Computed values

MgCa2O2Cl2 (I4/mmm) by r2SCAN+rVV10 → volume of the unit cell 223.6 Å³, number of formula units Z 2
Mo6V4TiZr (C2/m) by DFT-PBEsol → volume of the unit cell (24 atoms) 356.0 Å³
Ti4ZrHf (Immm) by hybrid DFT (HSE06) → volume of the unit cell 229.1 Å³, number of formula units Z 2, volume per atom 19.09 Å³
In2HfMnSi2 (P-3m1) by DFT-PBE → volume of the unit cell (Z = 1) 111.2 Å³, volume per atom 18.53 Å³
Zr3AsSe3 (P63/m) by DFT (r2SCAN) → volume of the unit cell 362.5 Å³, number of atoms in the cell 14
Fe14O15 (P-1) by r2SCAN+U → volume of the unit cell (29 atoms) 300.1 Å³
Ga2Zn4As3I5 (Pmm2) by DFT (r2SCAN) → volume of the unit cell (14 atoms) 412.9 Å³
Rh3Fe2Nb (P4/mmm) by DFT (r2SCAN) → volume of the unit cell 331.2 Å³, number of atoms in the cell 24
Al3AgFe2 (P4/mmm) by DFT-PBEsol → volume of the unit cell 77.56 Å³, number of atoms in the cell 6
Fe2Ca3Si4O14 (C2/c) by r2SCAN+U → volume of the unit cell 1086 Å³, number of formula units Z 4
Mn2NbGe (Ama2) by PET-OMat-S (machine-learned potential) → volume of the unit cell (Z = 4) 220.2 Å³
PbCd2ZnSe4 (Pm) by DFT-PBEsol → volume of the unit cell 228.4 Å³, number of formula units Z 1
ZnMgTeSe (R3m) by r2SCAN+rVV10 → volume of the unit cell (hexagonal axes, 12 atoms) 327.6 Å³
SnO2 (C2221) by DFT-PBEsol → volume of the unit cell (Z = 8) 540.2 Å³
PbSnIn2Cu8Sb4 (Cmmm) by DFT-PBEsol (remark: doubtful: it relaxed to a cell whose proportions differ from the given one's by over 8%) → volume of the unit cell 613.5 Å³, number of formula units Z 2
Pd3ZrSSe4 (P3m1) by r2SCAN+rVV10 → volume of the unit cell 175.2 Å³, number of formula units Z 1